When Ti2RuIr2Ge2 [I-42d] is calculated with DFT (r2SCAN), the V/N is 15.3 Å³ per atom.
When CsBa2SnS4Cl [I4/mcm] (at 300 K) is calculated with r²SCAN+rVV10, the lattice contribution to the thermal conductivity parallel to a is 0.99 W/(m K), the κ_L,b is 0.99 W/(m K) and the phonon thermal conductivity parallel to c is 1.5 W/(m K).
When YCu3V4O12 [C2/m] is calculated with r²SCAN+U, the % change in a per 1% change in cell volume is 0.32, the percent change in lattice parameter b per 1% change in volume is 0.33 and the percent change in lattice parameter c per 1% change in volume is 0.33.
We ran DFT (r2SCAN) on LuNpO4 [R-3m] and found that its in-plane (ab) hole effective mass is 1.7 m_e and its effective hole mass along the crystallographic c axis is 3.8 m_e.
When ZrSnO4 [Pmmn] (superlattice with 2/2 periodicity) is calculated with hybrid DFT (HSE06), the average distance d_avg from Sn to the 4 nearest atoms is 2.033 Å.
When TiRhCoTl [I-4m2] (keeping the TiRhCoCd lattice) is calculated with DFT (r2SCAN), the incompressibility is 223 GPa.
When Sr6Mn5O15 [R32] is calculated with r²SCAN+U, the m_n* parallel to the (001) plane is 6.6 m_e and the m_e* along c is 2.6 m_e.
When C26H8F4N4S2 [P21/c] (at 0.5 GPa) is calculated with DFT (r2SCAN) (remark: doubtful), the conduction-band effective mass is 2.00 m_e.
When ScAu2Zn2 [I4/mmm] is calculated with DFT (r2SCAN), the ε_2^inter(0.5 eV) is 34, the ε_2^inter(0.75 eV) is 22, the ε_2^inter(1 eV) is 21, the ε_2^inter(1.25 eV) is 23, the ε_2^inter(1.5 eV) is 19 and the ε_2^inter(2 eV) is 13.
When Sc4RuAl [F-43m] is calculated with DFT (r2SCAN), the Al NQCC (absolute value) is 3.82 MHz and the maximum aluminum nuclear quadrupole resonance (NQR) frequency is 1.15 MHz.
When Ba5Y2Al2ZrO13 [P63/mmc] is calculated with DFT (r2SCAN), the theoretical density is 5.22 g/cc.
We ran DFT (r2SCAN) on TaNiB [P-3m1] and found that its net spin moment is 0.00 Bohr magnetons per atom.
When TaNiAl [Imma] is calculated with rev-vdW-DF2, the DOS within ~0.2 eV of E_F is 0.926 states/eV per atom.
When LaNiSi [I41md] is calculated with Meep, on r²SCAN, the 248 nm extinction ratio as a wire-grid polarizer is 27.5 dB and the transmittance of the wire-grid polariser at a wavelength of 248 nm is 44 %.
We ran hybrid DFT (HSE06) on a tungsten interstitial (W_i) in cation-ordered wurtzite Zn3WN4 and found that its (3+/2+) CTL above the VBM is 1.69 eV, its (3+/2+) CTL below the CBM is 2.16 eV, its (2+/+) CTL above the VBM is 2.15 eV, its (2+/+) CTL below the CBM is 1.69 eV, its (+/0) CTL above the VBM is 2.71 eV and its (+/0) CTL below the CBM is 1.13 eV.
When Pd6HfSn [Fm-3m] is calculated with DFT (r2SCAN), the theoretical density is 12.22 g/cc, the average nearest-neighbor distance is 2.822 Å, the a-axis lattice constant is 7.981 Å, the average distance d_avg from Sn to the 12 nearest atoms is 2.822 Å and the average distance d_avg from Hf to the 12 nearest atoms is 2.822 Å.